Simulation summary

Q: What does r2SCAN+rVV10 give for the K(111)/GeSb2Te4(0001) interface?
A: The shortest distance across is 3.47 Å.

Task: estimate the r2SCAN with HSE06 band edges result for In on the Cd site in ordered Cd0.25Zn0.75O (Pmn21) (remark: further charges may be stable).
Answer: transition level above valence band (+1/0) 1.96 eV and transition level below conduction band (+1/0) 0.02 eV

Q: What does r2SCAN give for Cu4Au2Zn (I4/mmm)?
A: The states at the Fermi level per eV per atom of its element (Cu 3d) is 0.10, the states at the Fermi level per eV per atom of its element (Au 5d) is 0.072 and the states at the Fermi level per eV per atom of its element (Zn 3d) is 0.005.

Task: estimate the r2SCAN result for CdAg2SiSe2S2 (C2) (at a temperature of 300 K).
Answer: lattice thermal conductivity within one 100 nm grain (a) 0.35 W/(m K), lattice thermal conductivity within one 100 nm grain (b) 0.40 W/(m K) and lattice thermal conductivity within one 100 nm grain (c) 0.43 W/(m K)

Task: estimate the r2SCAN result for UBa3Tl2O9 (P-3m1).
Answer: hole mass (in the ab plane) 0.98 m_e and hole mass (along c) 1.3 m_e

Q: What does r2SCAN give for GaAuS2 (Cc) (at a temperature of 600 K)?
A: The frequency below which heat is carried in 100 nm grains (50%) is 33 cm-1 and the frequency below which heat is carried in 100 nm grains (90%) is 119 cm-1.

Task: estimate the r2SCAN result for the Ir3RhNb4 (1 1 2) surface (Pmmm) (terminated by Ir3RhNb4 over Ir3RhNb4).
Answer: tensile surface stress averaged over directions 3.4 N/m

Task: estimate the MACE-MPA-0 (machine-learned potential) result for SnPtMg2 (P4/mmm).
Answer: energy of formation -0.53 eV per atom

Q: What does SevenNet-0 (machine-learned potential) give for Ni3In2Bi (P-6m2)?
A: The shear modulus (Hill average) is 25.40 GPa, the Young's modulus (Hill average) is 70.68 GPa, the elastic constant C11 is 147.7 GPa, the elastic constant C12 is 98.77 GPa, the elastic constant C13 is 84.66 GPa and the elastic constant C33 is 147.1 GPa.

Task: estimate the HSE06 with spin–orbit coupling result for mobile holes (h⁺) in KAlB4H16 (Fddd).
Answer: highest power factor over relaxation time (300 K) 11 ×10¹⁰ W/(m K² s), highest power factor over relaxation time (600 K) 17 ×10¹⁰ W/(m K² s) and highest power factor over relaxation time (900 K) 19 ×10¹⁰ W/(m K² s)

Q: What does r2SCAN give for TiAl3O6 (P2/c)?
A: The volume is 9.0 Å³ per atom.

Q: What does r2SCAN shifted to the HSE06 gap give for InBaSiH (P3m1)?
A: The calculated onset above band gap is 0.46 eV, the onset of direct absorption at 10 per μm is 1.66 eV, the direct absorption at 589 nm is 30 per μm and the efficiency of an ideal solar cell 0.5 μm thick by direct absorption is 19.6 %.

Task: estimate the r2SCAN+rVV10 with HSE06 band edges result for Te vacancy in CdZnTe2 (I-42d).
Answer: transition level above valence band (+2/0) 0.67 eV, transition level below conduction band (+2/0) 1.21 eV, transition level above valence band (0/-2) 1.61 eV and transition level below conduction band (0/-2) 0.27 eV

Task: estimate the r2SCAN result for Ca3CdON2 (P4/mmm).
Answer: mean Bader charge (Ca) 1.48 e, mean Bader charge (Cd) 0.44 e, mean Bader charge (O) -1.52 e and mean Bader charge (N) -1.68 e

Q: What does rVV10 give for ScBi3Se3Te3 (R3m)?
A: The mean electron mass is 0.25 electron masses.

Q: What does PET-OMAD-S (machine-learned potential) give for In2Au2Sb (P-3m1) ([11-20] axis strained uniaxially by -4.5%)?
A: The lowest optical phonon at the zone centre (negative if imaginary) is 51.60 cm⁻¹.